Calculated properties

BeIn₂GeN₄ [I4̄2m] | SevenNet-0 (machine-learned potential) | unit-cell volume (Z = 2): 201.2 Å³
Ge₂N [P1̄] | r2SCAN | unit-cell volume (72 atoms): 1241 Å³
Ag₂MgO₄ [I4₁/a] | r2SCAN | unit-cell volume (28 atoms): 318.4 Å³ | volume per atom: 11.37 Å³
ZnCuP [P6̄2m] | HSE06 | unit-cell volume: 128.1 Å³ | number of atoms in the cell: 9 | volume per atom: 14.24 Å³
Al₃InN₄ [Pm3̄m] | PET-OMat-S (machine-learned potential) | unit-cell volume: 78.39 Å³ | number of formula units Z: 1 | volume per atom: 9.799 Å³
YLuV₂Se₈ [I4̄] | LDA | unit-cell volume (Z = 2): 554.5 Å³
Bi₂CrNiO₆ [C2/c] | PBE+U | unit-cell volume: 492.0 Å³ | number of formula units Z: 4
Ca₃Al₂Si₂ [Immm] | r2SCAN | unit-cell volume (Z = 2): 342.7 Å³
SnSiSe₄ [Cmmm] | MACE-MPA-0 (machine-learned potential) | unit-cell volume (12 atoms): 299.7 Å³
CsFeSeF [Ima2] | r2SCAN | unit-cell volume (Z = 4): 427.7 Å³
HfTaN3 [Pmm2] | r2SCAN | unit-cell volume (Z = 1): 54.00 Å³ | volume per atom: 10.80 Å³
Ti₂Ru [I4/mmm] | r2SCAN | unit-cell volume: 91.03 Å³ | number of formula units Z: 2
ZnHfMoO₆ [P2/c] | r2SCAN | unit-cell volume: 820.8 Å³ | number of formula units Z: 8
C₄O₄N₄Cl₂ [P2₁/c] | r2SCAN+rVV10 | unit-cell volume: 765.0 Å³ | number of formula units Z: 4
HgCd₂O₃ [Cm] | PBE | unit-cell volume: 422.4 Å³ | number of formula units Z: 4
Li₂TaSbO₆ [R3] | PBE | unit-cell volume (hexagonal axes, 30 atoms): 322.0 Å³
Zn₄SSe₂Te [P4̄m2] | r2SCAN+D4 | unit-cell volume: 184.0 Å³ | number of formula units Z: 1
macedonite (lead titanate) | PET-OMAD-S (machine-learned potential) | unit-cell volume: 63.03 Å³ | number of formula units Z: 1
CaZn₂O₃ [Imm2] | r2SCAN | unit-cell volume: 1962 Å³ | number of formula units Z: 26
NiAs-type SnCu | BLYP | unit-cell volume (4 atoms): 84.32 Å³ | volume per atom: 21.08 Å³
SrMgNI [P3̄m1] | r2SCAN | unit-cell volume: 175.9 Å³ | number of atoms in the cell: 8
rutile hafnium oxide [P4₂/mnm] | CHGNet 0.3.0 (machine-learned potential) | unit-cell volume (Z = 2): 76.33 Å³
Heusler Pd₂TiIn | r2SCAN0 | unit-cell volume: 261.6 Å³ | number of atoms in the cell: 16
Ca₃C₃Te [Cmcm] | r2SCAN+rVV10 | unit-cell volume (28 atoms): 631.1 Å³
CaLa2TiO6 [C2/m] | r2SCAN | unit-cell volume: 272.4 Å³ | number of formula units Z: 2
Na₂Zn₂CSe [P4mm] | MACE-MPA-0 (machine-learned potential) | unit-cell volume (Z = 1): 126.6 Å³
Be₂SnGeP₄ [I4̄] | r2SCAN | unit-cell volume: 298.9 Å³ | number of formula units Z: 2
VNbC [P3m1] | PET-OMat-S (machine-learned potential) | unit-cell volume: 37.92 Å³ | number of formula units Z: 1
Ba₂PbWO₆ [C2/m] | LDA | unit-cell volume (20 atoms): 311.6 Å³ | volume per atom: 15.58 Å³
K₂NaScF₆ [I4/m] | PET-OMat-S (machine-learned potential) | unit-cell volume: 316.8 Å³ | number of formula units Z: 2
ZnCdSn2As2P2 [P1] | PET-OMat-S (machine-learned potential) | unit-cell volume: 209.9 Å³ | number of atoms in the cell: 8 | volume per atom: 26.24 Å³
WMoGeSi₃ [Amm2] | r2SCAN | unit-cell volume: 165.8 Å³ | number of atoms in the cell: 12 | volume per atom: 13.82 Å³